* Ni$_{12}$AlP$_3$ (nickel aluminum phosphide) [P4/mmm]: vdW-DF-C09 computed band gap 0.00 eV
* C$_{10}$H$_8$N$_4$O$_2$ [P2$_1$/c]: r2SCAN+rVV10 computed band gap 1.60 eV
* LaBiO$_3$ (lanthanum bismuth oxide) [R$\bar{3}$]: r2SCAN with spin–orbit coupling valence spin splitting 0.00 meV, valence spin splitting coefficient α 0.00 eV Å, conduction spin splitting 0.00 meV, conduction spin splitting coefficient α 0.00 eV Å
* Sc6AsP5 [C2/m]: r²SCAN resistivity times mean free path along worst axis 50.8 ×10⁻¹⁶ Ω m²
* ZnCu$_2$AsS$_4$ [I$\bar{4}$2m]: r²SCAN shear modulus 15.6 GPa, Young's modulus 43.8 GPa, Poisson ratio 0.40, density 4.26 g/cm³, hydrostatic bulk modulus 76.0 GPa, universal anisotropy index 0.08
* Ca3Ga5Al6 [Pmmn]: r²SCAN plasma frequency 3.82 eV, rms Fermi velocity 6.50 ×10⁵ m/s, resistivity times mean free path 23.9 ×10⁻¹⁶ Ω m², lowest plasma frequency 1.81 eV, highest plasma frequency 4.51 eV, resistivity times mean free path along best axis 17.0 ×10⁻¹⁶ Ω m²
* Ag2NiI4 [Fmm2]: r2SCAN+U+rVV10 electron density of states mass 15 m_e, effective density of conduction states at 300 K 1.5e+21 per cm³, distance to the next conduction band of its spin 0.01 eV, hole mass 0.64 m_e, hole density of states mass 0.79 m_e, effective density of valence states at 300 K 1.8e+19 per cm³
* ScI$_2$ (scandium iodide) [P6$_3$mc]: HSE sizes of the largest moments within atomic spheres (Sc) 0.68 μB
* scacchite (MnCl2) [R-3m]: r2SCAN with spin–orbit coupling magnetic anisotropy constant -0.47 MJ/m³, magnetic anisotropy energy -0.20 meV per magnetic atom
* Cu$_2$SiS$_3$ [Cmc2$_1$], biaxially strained by -3% in the (001) plane, cell otherwise fixed: r²SCAN lowest optical phonon at the zone centre (negative if imaginary) 70.46 cm⁻¹
* paranatrolite (Na$_2$Al$_2$Si$_3$O$_{10}$·3H$_2$O): r²SCAN electron effective mass 0.51 m_e
* Cd3Rh on amorphous HfO2: r2SCAN with HSE06 band edges (remark: a learned potential made the glass; doubtful) hole barrier 4.053 eV